Zr₂Br₃Cl₃ (Pm) by r2SCAN+rVV10 => average partial charge on zirconium by Bader partitioning 1.93 e, average partial charge on bromine by Bader partitioning -0.61 e, average partial charge on chlorine by Bader partitioning -0.67 e
Cs₃Ce₃ThSe₈ (R3̄m) by r2SCAN+rVV10 => average partial charge on cesium by Bader partitioning 0.79 e, average partial charge on cerium by Bader partitioning 1.82 e, average partial charge on thorium by Bader partitioning 2.24 e, average partial charge on selenium by Bader partitioning -1.26 e
MgNi₂Si (Pnma) by r2SCAN meta-GGA => average partial charge on magnesium by Bader partitioning 1.62 e, average partial charge on nickel by Bader partitioning -0.74 e, average partial charge on silicon by Bader partitioning -0.15 e
Tl₃CeCl₇ (Cm) by r2SCAN+rVV10 => average partial charge on thallium by Bader partitioning 0.77 e, average partial charge on cerium by Bader partitioning 2.21 e, average partial charge on chlorine by Bader partitioning -0.65 e
Rb₄AgCl₆ (P4/mnc) by r2SCAN+rVV10 => average partial charge on rubidium by Bader partitioning 0.85 e, average partial charge on silver by Bader partitioning 0.81 e, average partial charge on chlorine by Bader partitioning -0.70 e
La₅Ru₂Ag₂ (Cmce) by r2SCAN meta-GGA => average partial charge on lanthanum by Bader partitioning 1.14 e, average partial charge on ruthenium by Bader partitioning -1.65 e, average partial charge on silver by Bader partitioning -1.20 e
Ga2ThCl6 (P21/c) by r2SCAN+rVV10 => average partial charge on gallium by Bader partitioning 0.77 e, average partial charge on thorium by Bader partitioning 2.60 e, average partial charge on chlorine by Bader partitioning -0.69 e
ScCu₂Zn₄ (I4/mmm) by r2SCAN meta-GGA => average partial charge on scandium by Bader partitioning 1.52 e, average partial charge on copper by Bader partitioning -0.21 e, average partial charge on zinc by Bader partitioning -0.27 e